DFT results

According to r2SCAN meta-GGA, Ag<sub>2</sub>Si<sub>3</sub>Y<sub>3</sub> in Cmcm has a states at the Fermi level per eV per atom of its element (Y 4d) of 0.40, a states at the Fermi level per eV per atom of its element (Ag 4d) of 0.035 and a states at the Fermi level per eV per atom of its element (Si 3p) of 0.12.
At the r2SCAN meta-GGA level, Na3Si17 in Fd-3m shows a states at the Fermi level per eV per atom of its element (Si 3p) of 0.19.
According to r2SCAN meta-GGA, Al<sub>20</sub>CaCr<sub>2</sub> in Fd-3m has a states at the Fermi level per eV per atom of its element (Ca 3d) of 0.24, a states at the Fermi level per eV per atom of its element (Cr 3d) of 0.88 and a states at the Fermi level per eV per atom of its element (Al 3p) of 0.18.
According to r2SCAN meta-GGA, CoScSn<sub>4</sub> in I4/mcm has a states at the Fermi level per eV per atom of its element (Sc 3d) of 0.61, a states at the Fermi level per eV per atom of its element (Co 3d) of 0.76, a states at the Fermi level per eV per atom of its element (Sn 5s) of 0.049 and a states at the Fermi level per eV per atom of its element (Sn 5p) of 0.20.